r²SCAN gives Bi2MgInO6 (R3) a bulk modulus of 117 GPa.

PBEsol+D3 predicts that Sr$_2$AsCl (R$\bar{3}$m) has a bulk modulus of 33 GPa.